Computed values

Within Boltzmann equation in r2SCAN+rVV10, Zn2InPSe2 (P3m1) (temperature: 300) is found to have a mean lattice thermal conductivity in r2SCAN with dispersion forces at 300 K of 13.8 W/(m K), a lattice thermal conductivity in its worst direction at 300 K by the Boltzmann equation in r2SCAN of 12.50 W/(m K), a ratio of the best direction's lattice thermal conductivity to the worst's at 300 K by the Boltzmann equation in r2SCAN of 1.16, a mean width of the phonons, as a share of their frequency, at 300 K by the Boltzmann equation in r2SCAN of 0.88 % and a share of the lattice thermal conductivity that is tunnelling between modes at 300 K by the Boltzmann equation in r2SCAN of 0.84 %.
LiBC (No. 194) (temperature: 300) was studied in Boltzmann equation in r2SCAN+rVV10, where its mean lattice thermal conductivity in r2SCAN with dispersion forces at 300 K equals 98.0 W/(m K), its lattice thermal conductivity in its worst direction at 300 K by the Boltzmann equation in r2SCAN equals 27.84 W/(m K), its ratio of the best direction's lattice thermal conductivity to the worst's at 300 K by the Boltzmann equation in r2SCAN equals 4.76, its mean width of the phonons, as a share of their frequency, at 300 K by the Boltzmann equation in r2SCAN equals 0.66 % and its share of the lattice thermal conductivity that is tunnelling between modes at 300 K by the Boltzmann equation in r2SCAN equals 0.36 %.